DFT results

- SrCaMg2Ag4 (R-3m): r²SCAN worst-axis ρ_0λ 21.0 ×10⁻¹⁶ Ω m²
- Ta3S4 (C2/m): r²SCAN worst-axis ρ_0λ 59.1 ×10⁻¹⁶ Ω m²
- La5Ge5Si2 (C2/m): r²SCAN worst-axis ρ_0λ 48.9 ×10⁻¹⁶ Ω m²
- YRh3Ge2 (P63/mmc): r²SCAN worst-axis ρ_0λ 23.7 ×10⁻¹⁶ Ω m²
- BaNi2Cu (R-3m): r²SCAN worst-axis ρ_0λ 60.5 ×10⁻¹⁶ Ω m²
- Sr2CaZn6 (P6/mmm): r²SCAN worst-axis ρ_0λ 12.1 ×10⁻¹⁶ Ω m²
- Ta2CrCo3 (R-3m): r²SCAN worst-axis ρ_0λ 17.5 ×10⁻¹⁶ Ω m², spin polarization P of the electric current 26 %
- YMgPt2Ga2 (P-3m1): r²SCAN worst-axis ρ_0λ 11.5 ×10⁻¹⁶ Ω m²
- Co3NiB4 (Pm): r²SCAN worst-axis ρ_0λ 18.5 ×10⁻¹⁶ Ω m²
- MgNi2P2 (I4/mmm): r²SCAN worst-axis ρ_0λ 12.9 ×10⁻¹⁶ Ω m²
- Sc3AuZn8 (R3m): r²SCAN worst-axis ρ_0λ 26.4 ×10⁻¹⁶ Ω m²
- Pd2PtIn (Pmmn): r²SCAN worst-axis ρ_0λ 14.7 ×10⁻¹⁶ Ω m²